Computed values

Mg2Pt2Zn (#71)
functional: DFT (r2SCAN)
formation energy relative to the convex hull: 0.0 meV per atom
atomization energy per atom: 4.03 eV per atom
density of states at the Fermi energy: 0.29 per eV per atom
unrenormalized Sommerfeld coefficient γ0: 3.40 mJ/(mol K²)
crystallographic density Dx: 9.84 g cm⁻³
formation energy with SOC: -0.749 eV per atom